{"formula": "C10H16CdN2O4S4", "sg": "P-1", "xc": "HSE06", "theoretical least direct gap [eV]": 5.39, "theoretical band gap with spin-orbit coupling [eV]": 5.39}